| compound | symmetry | theory | remark | result |
|---|---|---|---|---|
| LaRhGe2 | Cmcm | r2SCAN+rVV10 | - | net moment 0.00 μB/formula unit |
| cobalt nickel palladium silicide (Co4NiPd3Si4) | I-42m | r2SCAN | another spin order may be lower | total spin moment per formula unit 4.82 μB |
| Sc3NbMn4 | Pmmm | r2SCAN | another spin order may be lower | total magnetic moment 8.76 μB/formula unit |
| La2PTe | R-3m | r2SCAN | - | magnetic moment per formula unit 0.00 μB |
| intermetallic Mn2NiAl2 | I4/mmm | r2SCAN | - | total magnetic moment 0.00 μB/formula unit |
| Ca10In2O13 | P-1 | r2SCANh | - | total magnetic moment 0.00 μB/formula unit |
| CsNi3Sn5 | P6/mmm | PBE | - | net moment 0.00 μB/formula unit |
| WC-type SZr | - | HSEsol | - | magnetic moment 0.00 μB/formula unit |
| Pd5P8S2 | P21/c | r2SCAN+rVV10 | - | total magnetic moment 0.00 μB per formula unit |
| iron oxide (Fe7O10) | C2/m | r2SCAN+U | - | total magnetic moment 6.00 μB/formula unit |
| hafnium titanium vanadium selenide (HfTiV2Se8) | C2/m | r2SCAN | another spin order may be lower | total spin moment per formula unit 2.34 μB |
| samarium gold silicide (SmAu2Si2) | I4/mmm | r2SCAN | 4f moments left out | net moment per formula unit 0.00 μB |
| calcium titanium tin oxide (CaTi2SnO6) | Pmn21 | HSE06 | - | magnetic moment 0.00 μB per formula unit |
| erbium copper sulfide (Er5CuS4) | I4/m | r2SCAN+rVV10 | 4f moments left out | net moment 0.00 μB/formula unit |
| Cd2I2LiSb | I-4m2 | r2SCAN+rVV10 | - | total spin moment 0.00 μB/formula unit |
| Ta2ReS4Se2 | P3m1 | rev-vdW-DF2 | - | net moment 0.43 μB/formula unit |
| barium yttrium copper oxide (Ba2YCu3O7) | Pmmm | rev-vdW-DF2 | - | magnetic moment 0.00 μB/formula unit |
| ClLi4N | R-3m | r2SCANh | - | magnetic moment 0.00 μB/formula unit |
| titanium copper telluride (Ti8Cu3Te) | C2/m | optB86b-vdW | - | total spin moment 0.00 μB/formula unit |
| S7Sc37Si30 | Cmm2 | r2SCAN | - | net moment 0.00 μB/formula unit |
| magnesium zinc beryllium selenide (MgZnBe2Se4) | Pmn21 | r2SCAN | - | magnetic moment 0.00 μB/formula unit |
| manganese aluminum germanide (Mn3Al2Ge) | Cmmm | r2SCAN | - | net magnetic moment 0.00 μB per formula unit |
| Y3Ni13B2 | P6/mmm | PBE | - | total spin moment 1.43 μB per formula unit |
| D019 Fe3Ga | P63/mmc | WC | - | total spin moment 6.23 μB/formula unit |